DFT results

DFT-r2SCAN run on Na2RhH2F8 (space group C2/m) finished: calculated lowest direct bandgap = 0.68 eV